DFT results

Compound & Space group & Theory & Line resistivity at 8 nm linewidth and 300 K (square cross-section, r2SCAN) [μΩ cm] \\
\hline
C14 Laves phase KAu2 & P63/mmc & r2SCAN meta-GGA & 28.1 \\